Simulation summary

DFT-PBEsol gives MgCdZn2O4 (space group P1) a cell volume (8 atoms) of 102.8 Å³ and a volume per atom of 12.85 Å³.

r2SCAN+U gives LaAc₃Fe₄O₁₂ (space group No. 131) a volume of the unit cell of 502.0 Å³ and a number of atoms in the cell of 40.

AM05 gives L12 tantalum trialuminide a unit-cell volume (4 atoms) of 62.38 Å³.

MACE-MPA-0 (a learned potential that was trained on PBE), at its own relaxed structure and not DFT's predicts that FeB-type TiSi (space group Pnma) has a unit cell volume of 117.8 Å³ and a number of formula units Z of 4.

DFT-r2SCAN predicts that BaLaY₄O₈ (space group No. 26) has a conventional cell volume of 423.6 Å³ and a number of atoms in the cell of 28.

rev-vdW-DF2 predicts that ZrHfBr₄Cl₂ (space group No. 12) has a volume of the conventional unit cell (16 atoms) of 459.6 Å³.

HSEsol predicts that BaCuScSe₃ (space group No. 63) has a unit cell volume (24 atoms) of 559.2 Å³ and a volume per atom of 23.30 Å³.

DFT-HSE06 gives MgMnO₂ (space group No. 123) (remark: not the ground state) a cell volume of 40.99 Å³, a number of atoms in the cell of 4 and a volume per atom of 10.25 Å³.

DFT-PBE gives La2PtI2 (space group P-3m1) a cell volume V of 194.1 Å³ and a number of atoms in the cell of 5.

DFT-PBEsol gives Hf2Zr4Pt3AuNi2Al6 (space group Cm) a unit cell volume (Z = 2) of 607.3 Å³.

DFT-r2SCAN predicts that Co2Ga2Sn (space group P-3m1) has a cell volume of 73.85 Å³, a number of formula units Z of 1 and a volume per atom of 14.77 Å³.

EAM (force field) gives PdPtPb₈ (space group No. 21) a cell volume V (Z = 2) of 580.9 Å³ and a volume per atom of 29.05 Å³.

r2SCAN+D4 predicts that (P₄N₄Br₈)(BrCl)₂ (space group No. 2) has a volume of the unit cell of 548.8 Å³ and a number of formula units Z of 1.

r2SCAN+rVV10 predicts that Hg₃SnTe₂F₆ (space group No. 12) has a unit cell volume (24 atoms) of 483.6 Å³ and a volume per atom of 20.15 Å³.

DFT-PBEsol gives Na₅HF₄ (space group No. 12) a unit cell volume (20 atoms) of 254.6 Å³.

PBE+D3(BJ) predicts that K₄Ga₄SSe₇ (space group No. 156) has a volume of the conventional unit cell of 469.7 Å³ and a number of formula units Z of 1.

WC predicts that Cs₂HOCl (space group No. 11) has a unit-cell volume (10 atoms) of 273.1 Å³.

DFT-r2SCAN predicts that CsBeF₃ (space group No. 19) has a conventional cell volume of 365.5 Å³, a number of formula units Z of 4 and a volume per atom of 18.27 Å³.

PBE+D3 gives zinc blende gallium phosphide (space group No. 216) a cell volume of 163.7 Å³ and a number of atoms in the cell of 8.

DFT-r2SCAN gives BaPt₅In₂ (space group No. 12) a unit cell volume (16 atoms) of 325.6 Å³.

DFT-r2SCAN gives tetragonal Mn2NiGa (space group I-4m2) a unit cell volume (8 atoms) of 102.5 Å³.

DFT-PBEsol gives Mg₂Co₂NiSi (space group No. 63) a unit-cell volume (24 atoms) of 304.8 Å³.

DFT-r2SCAN gives DyMg₅Sb₄ (space group No. 164) a volume of the unit cell of 265.9 Å³ and a number of atoms in the cell of 10.

DFT-PBEsol predicts that In4Ga3As3Sb4 (space group Cm) has a conventional cell volume (28 atoms) of 817.0 Å³ and a volume per atom of 29.18 Å³.

LDA+U predicts that LaPdAl₅ (space group No. 123) has a volume of the conventional unit cell of 132.1 Å³ and a number of atoms in the cell of 7.

DFT (LDA) gives ZrNbS₃Te (space group No. 156) a conventional cell volume (Z = 1) of 123.6 Å³.

optB88-vdW predicts that Na3Cl2I (space group P-6m2) has a volume of the unit cell (6 atoms) of 158.8 Å³.

SCAN+rVV10 gives Mo₂GaC (space group No. 160) a cell volume V (hexagonal axes) of 155.7 Å³ and a number of atoms in the cell of 12.

DFT-PBEsol predicts that LiNbO3-type MgTiO3 (space group R3c) has a volume of the conventional unit cell (hexagonal axes) of 304.8 Å³, a number of formula units Z of 6 and a volume per atom of 10.16 Å³.

DFT-PBEsol gives AlIn₃P₄ (space group No. 215) a cell volume V (8 atoms) of 191.7 Å³ and a volume per atom of 23.97 Å³.

DFT-r2SCAN predicts that Ba4ScCrRu2O12 (space group P4/mmm) has a unit cell volume of 260.6 Å³ and a number of formula units Z of 1.

DFT-PBEsol predicts that La4Y4SnGe3N2 (space group Amm2) has a conventional cell volume of 690.3 Å³, a number of formula units Z of 2 and a volume per atom of 24.65 Å³.